Calculated properties

* SmCdGa (space group P-62m), electrons: r2SCAN with spin–orbit coupling (remark: The undoped crystal's own electrons and holes change the coefficient by 10 μV/K or more up to 10²¹ per cm³ at 300 K, up to 10²¹ at 600 K and up to 10²¹ at 900 K, and the second set's often at heavier doping and lower temperature too. Those values hang on the overlap, and on giving electrons and holes the same relaxation time. r2SCAN can close a real gap. In the DFT code and without spin-orbit coupling, HSE06 gives these bands no gap) thermoelectric power at 900 K and a carrier density of 1e+18 cm⁻³ -23 uV/K, thermoelectric power at 900 K and a carrier density of 1e+19 cm⁻³ -24 uV/K, thermoelectric power at 900 K and a carrier density of 1e+20 cm⁻³ -28 uV/K, thermoelectric power at 900 K and a carrier density of 1e+21 cm⁻³ -46 uV/K